Simulation summary

Q: What does MACE-MPA-0 (machine-learned potential) give for In$_2$AlGaO$_6$ (indium aluminum gallium oxide) [R3]?
A: The unit-cell volume (hexagonal axes) is 335.5 Å³ and the number of formula units Z is 3.

Q: What does r²SCAN+rVV10 give for BrI$_3$PdRb$_2$ [Amm2]?
A: The unit-cell volume (Z = 2) is 582.0 Å³.

Task: estimate the SevenNet-0+D3(BJ) (machine-learned potential) result for H$_3$Nb$_2$S$_6$Ta [Cm].
Answer: unit-cell volume (Z = 2) 376.6 Å³ and volume per atom 15.69 Å³

Q: What does r²SCAN give for BSbZr$_2$ [P6$_3$/mmc]?
A: The unit-cell volume is 153.4 Å³, the number of atoms in the cell is 8 and the volume per atom is 19.17 Å³.

Q: What does PBE give for intermetallic Pt$_3$Cd [Cmmm]?
A: The unit-cell volume is 131.2 Å³, the number of formula units Z is 2 and the volume per atom is 16.40 Å³.

Task: estimate the PBEsol result for Tl$_2$Hg$_3$S$_4$ (thallium mercury sulfide) [C2/c].
Answer: unit-cell volume (Z = 4) 905.8 Å³

Q: What does LDA give for intermetallic MnAu [Pm$\bar{3}$m] (remark: not the ground state)?
A: The unit-cell volume (Z = 1) is 30.11 Å³.

Q: What does r²SCAN+rVV10 give for scheelite-type AsO$_4$Y [I4$_1$/a]?
A: The unit-cell volume (24 atoms) is 277.4 Å³.

Task: estimate the r²SCAN result for B2 CoAl [Pm-3m].
Answer: unit-cell volume 22.48 Å³ and number of formula units Z 1

Task: estimate the r²SCAN result for PtSb$_2$ (platinum antimonide) [Pnnm].
Answer: unit-cell volume 143.0 Å³ and number of atoms in the cell 6

Task: estimate the r²SCAN result for Zr2Nb2CN3 [R3m].
Answer: unit-cell volume (hexagonal axes) 277.4 Å³ and number of atoms in the cell 24

Q: What does PBE+D3 give for olivine LiMgO$_4$P?
A: The unit-cell volume (Z = 4) is 279.7 Å³.

Q: What does AM05 give for MgSnN$_2$ (magnesium tin nitride) [R$\bar{3}$m]?
A: The unit-cell volume (hexagonal axes) is 184.1 Å³ and the number of atoms in the cell is 12.

Task: estimate the PBEsol result for As$_5$O$_9$Rb$_3$ [P31m].
Answer: unit-cell volume 351.3 Å³ and number of formula units Z 1

Task: estimate the r²SCAN result for BaIn$_2$ZrSe$_6$ (barium indium zirconium selenide) [C2].
Answer: unit-cell volume 4308 Å³ and number of atoms in the cell 140

Task: estimate the r²SCAN result for KTiCl$_3$ (potassium titanium chloride) [Pnma].
Answer: unit-cell volume 515.6 Å³, number of atoms in the cell 20 and volume per atom 25.78 Å³